Computed values

SrV2O5 (Pmmn), gap: HSE06, wavelength: 319, thickness: 500 by r2SCAN+U => theoretical Kane energy EP of the lowest direct interband transition 0.00 eV